Simulation summary

With HSE06, we obtain for monoclinic NaAgMnTe2 in Cm a net moment of 0.00 μB/formula unit.
With r²SCAN, we obtain for monoclinic Ni4AlSi3 in Pm a magnetic moment of 0.00 μB per formula unit.
With r2SCAN+rVV10, we obtain for RbMn2AlO6 in Cm (remark: the magnetic order is undecided) a total magnetic moment of 6.0 μB per formula unit.
Calculations on orthorhombic TiRe3Pd10Cu2 in Pmmm with PBEsol (remark: another spin order may be lower) yield a total magnetization of 5.05 μB per formula unit.
With r²SCAN, we obtain for tetragonal La2Mn2O3S2 in I4/mmm a total magnetic moment of 0.00 μB/formula unit.
With r²SCAN, we obtain for tetragonal Y2CoCuC in P4/mmm a magnetic moment of 0.00 μB per formula unit.
Calculations on orthorhombic LiSc2O3 in Immm with r²SCAN yield a magnetic moment per formula unit of 0.00 μB.
With optB86b-vdW+U, we obtain for Eu2Rh4AsP3 in Amm2 (remark: another spin order may be lower) a total magnetic moment of 13.96 μB per formula unit.
With r²SCAN, we obtain for hexagonal DyMgGa in P-62m (remark: 4f moments left out) a total magnetic moment per formula unit of 0.00 Bohr magnetons.
With r²SCAN, we obtain for tetragonal Ni5SiP in P4/mmm a total magnetic moment of 0.00 μB per formula unit.
Calculations on rhombohedral Ti2Mn6B5 in R-3m with PBE yield a total magnetic moment of 0.00 μB per formula unit.
Calculations on NiPt3Si4 in P21/m with r²SCAN yield a total magnetic moment of 0.00 μB/formula unit.